Calculated properties

| crystal | symmetry | method | remark | result | expt. |
|---|---|---|---|---|---|
| scandium vanadium germanide (ScVGe) | #139 | r²SCAN | - | formation energy relative to the convex hull 0.0 meV/atom; cohesive energy 4.90 eV atom⁻¹; density of states at the Fermi energy 0.46 per eV per atom; bare electronic specific heat coefficient γ 3.21 mJ/(mol K²); density 5.26 g cm⁻³ | - |
| lanthanum bismuth selenide (La3BiSe2) | #164 | r²SCAN+rVV10 | - | formation energy relative to the convex hull 21 meV/atom; cohesive energy 5.37 eV atom⁻¹; density of states at the Fermi energy 0.46 per eV per atom; bare electronic specific heat coefficient γ 6.42 mJ/(mol K²); density 7.06 g cm⁻³; energy of formation including the spin-orbit interaction -1.926 eV atom⁻¹ | - |
| YZrFe2Ge2C | Cm | r²SCAN | - | formation energy relative to the convex hull 84 meV/atom; cohesive energy 5.47 eV atom⁻¹; density of states at the Fermi energy 0.33 per eV per atom; bare electronic specific heat coefficient γ 5.53 mJ/(mol K²); density 6.82 g cm⁻³ | - |
| Hf-Ir compound Hf2Ir | #140 | r²SCAN | - | formation energy relative to the convex hull 57 meV/atom; cohesive energy 7.37 eV atom⁻¹; density of states at the Fermi energy 0.86 per eV per atom; bare electronic specific heat coefficient γ 6.12 mJ/(mol K²); density 15.33 g cm⁻³; energy of formation including the spin-orbit interaction -0.767 eV atom⁻¹ | - |
| ruthenium silicide (RuSi) | #14 | r²SCAN | - | formation energy relative to the convex hull 77 meV/atom; cohesive energy 6.06 eV atom⁻¹; density of states at the Fermi energy 0.47 per eV per atom; bare electronic specific heat coefficient γ 2.22 mJ/(mol K²); density 8.31 g cm⁻³ | RuSi (FeSi type, P213): density = 8.25 g/cm³ |
| Y-Fe-Sn compound YFe4Sn6 | #121 | r²SCAN | - | formation energy relative to the convex hull 158 meV/atom; cohesive energy 3.87 eV atom⁻¹; density of states at the Fermi energy 0.36 per eV per atom; bare electronic specific heat coefficient γ 9.3 mJ/(mol K²); density 7.53 g cm⁻³; energy of formation including the spin-orbit interaction -0.015 eV atom⁻¹ | - |
| Mn-Ru-Ga compound Mn5Ru6Ga | #65 | r²SCAN | - | formation energy relative to the convex hull 12 meV/atom; cohesive energy 4.91 eV atom⁻¹; density of states at the Fermi energy 0.51 per eV per atom; bare electronic specific heat coefficient γ 14.5 mJ/(mol K²); density 9.82 g cm⁻³ | - |
| Y-Pd-Au compound Y2Pd3Au4 | #12 | r²SCAN | - | formation energy relative to the convex hull 42 meV/atom; cohesive energy 4.53 eV atom⁻¹; density of states at the Fermi energy 0.38 per eV per atom; bare electronic specific heat coefficient γ 8.01 mJ/(mol K²); density 12.9 g cm⁻³; energy of formation including the spin-orbit interaction -0.731 eV atom⁻¹ | - |
| Co-Pt compound Co3Pt | #44 | r²SCAN | - | formation energy relative to the convex hull 81 meV/atom; cohesive energy 5.00 eV atom⁻¹; density of states at the Fermi energy 0.79 per eV per atom; bare electronic specific heat coefficient γ 7.48 mJ/(mol K²); density 12.8 g cm⁻³; energy of formation including the spin-orbit interaction -0.035 eV atom⁻¹ | - |
| Ho-Ir compound Ho5Ir3 | #130 | r²SCAN | 4f levels left out | formation energy relative to the convex hull 0.0 meV/atom; density of states at the Fermi energy 0.58 per eV per atom; bare electronic specific heat coefficient γ 10.88 mJ/(mol K²); density 12.73 g cm⁻³; energy of formation including the spin-orbit interaction -0.942 eV atom⁻¹ | - |
| scandium copper germanide (Sc6Cu2Ge) | #71 | r²SCAN | - | formation energy relative to the convex hull 92 meV/atom; cohesive energy 4.30 eV atom⁻¹; density of states at the Fermi energy 0.79 per eV per atom; bare electronic specific heat coefficient γ 16.65 mJ/(mol K²); density 4.29 g cm⁻³ | - |
| Pd-Ag-Au compound Pd2Ag3Au4 | #12 | r²SCAN | - | formation energy relative to the convex hull 2 meV/atom; cohesive energy 3.50 eV atom⁻¹; density of states at the Fermi energy 0.28 per eV per atom; bare electronic specific heat coefficient γ 5.85 mJ/(mol K²); density 14.56 g cm⁻³; energy of formation including the spin-orbit interaction -0.115 eV atom⁻¹ | - |
| Rh-In-Bi compound RhInBi | #216 | r²SCAN | - | formation energy relative to the convex hull 82 meV/atom; cohesive energy 3.64 eV atom⁻¹; density of states at the Fermi energy 0.41 per eV per atom; bare electronic specific heat coefficient γ 2.91 mJ/(mol K²); density 10.36 g cm⁻³; energy of formation including the spin-orbit interaction -0.230 eV atom⁻¹ | - |
| La6AsTe5 | #12 | r²SCAN+rVV10 | - | formation energy relative to the convex hull 0.0 meV/atom; cohesive energy 5.28 eV atom⁻¹; density of states at the Fermi energy 0.55 per eV per atom; bare electronic specific heat coefficient γ 15.7 mJ/(mol K²); density 6.48 g cm⁻³; energy of formation including the spin-orbit interaction -1.861 eV atom⁻¹ | - |
| Ba3Zn3Bi | P63/m | r²SCAN | - | formation energy relative to the convex hull 86 meV/atom; cohesive energy 2.32 eV atom⁻¹; density of states at the Fermi energy 0.44 per eV per atom; bare electronic specific heat coefficient γ 7.28 mJ/(mol K²); density 5.55 g cm⁻³; energy of formation including the spin-orbit interaction -0.491 eV atom⁻¹ | - |
| calcium vanadium germanide (CaVGe3) | #194 | r²SCAN | - | formation energy relative to the convex hull 69 meV/atom; cohesive energy 4.08 eV atom⁻¹; density of states at the Fermi energy 0.38 per eV per atom; bare electronic specific heat coefficient γ 4.45 mJ/(mol K²); density 5.50 g cm⁻³ | - |